DFT results

cubic BiCoZr (#216), positive charge carriers (holes) by r2SCAN with spin–orbit coupling (remark: The undoped crystal's own electrons and holes change the coefficient by 10 μV/K or more up to 10¹⁹ per cm³ at 900 K, and the second set's often at heavier doping and lower temperature too. Those values hang on the gap, and on giving electrons and holes the same relaxation time. HSE06 gives these bands a gap of 1.24 eV) => Seebeck coefficient (1e+18 cm⁻³ doping, 900 K) 317 μV/K, Seebeck coefficient (1e+19 cm⁻³ doping, 900 K) 643 μV/K, Seebeck coefficient (1e+20 cm⁻³ doping, 900 K) 464 μV/K, Seebeck coefficient (1e+21 cm⁻³ doping, 900 K) 271 μV/K
monoclinic I4NaTlZn (#11) by r2SCAN+rVV10 => distance to the convex hull 23 meV atom⁻¹, cohesive energy 2.47 eV atom⁻¹, D_calc 5.16 g cm⁻³, formation energy per atom including spin-orbit coupling -0.860 eV atom⁻¹
rhombohedral PbS8Sn3 (#148) by LC-ωPBE => theoretical bandgap energy 4.8 eV
ZrTiAg (P4/nmm) by r²SCAN => magnetic moment 0.0 μB per atom
monoclinic GeSiSn2 (#5) by GGA-PBEsol => B0 57 GPa
cubic CTa3Zr3 (#227) by r²SCAN => B0 158 GPa
cubic BiNi6Sc12 (#204) by r²SCAN => number of electrons per f.u. not assigned to any atom 0.76
tetragonal Pd2ZnZr (#139) by r²SCAN => D_calc 9.561 g cm⁻³, average nearest-neighbor distance 2.809 Å, unit cell dimension a 4.070 Å, lattice parameter c 7.748 Å, Zn-site bond length averaged over the 12 nearest neighbours 2.832 Å
tetragonal LaO2TeY (#107) by r²SCAN => conduction-band effective mass 3.50 m_0
monoclinic As7Ge4InRb2 (#8) by Boltzmann equation in r2SCAN+rVV10 => r2SCAN BTE coherent share of κ_lat at 300 K 4.24 %, mean phonon Γ/ω at 300 K (r2SCAN BTE) 1.27 %
Sc3.875Al0.125C3 (I-43d), random alloy by r²SCAN => avg. NN spacing (Sc–C) 2.25 Å, avg. NN spacing (Al–C) 2.02 Å
hexagonal Ba3C3N3Rh (#176), positive charge carriers (holes) by HSE06 with spin–orbit coupling => Seebeck coefficient (1e+18 cm⁻³ doping, 900 K) 212 μV/K, Seebeck coefficient (1e+19 cm⁻³ doping, 900 K) 543 μV/K, Seebeck coefficient (1e+20 cm⁻³ doping, 900 K) 357 μV/K, Seebeck coefficient (1e+21 cm⁻³ doping, 900 K) 154 μV/K